First-principles data

1. VNiO$_{3}$ in P$\bar{1}$, 600 K: r2SCAN+U intragrain lattice thermal conductivity along a for a grain size of 100 nm 4.7 W/m-K, b-axis lattice thermal conductivity of a single 100 nm grain 4.4 W/m-K, lattice thermal conductivity along the c axis within a single 100 nm grain 4.3 W/m-K
2. trigonal platinum diselenide (0001) on a tetragonal tin dioxide (100) substrate: r2SCAN+rVV10 (remark: this method failed a lab check: work of separation) interfacial work of separation 0.41 J m⁻²
3. cubic sodium(110) on a cubic YIr$_{2}$(111) substrate: r2SCAN+rVV10 shortest film–substrate distance 2.90 Å
4. AuAgBaTe$_{2}$ in Cmme: r2SCAN+rVV10 effective hole mass parallel to a 0.24 mₑ, hole effective mass along b 0.26 mₑ, c-axis hole mass m$_{h}$,c 1.4 mₑ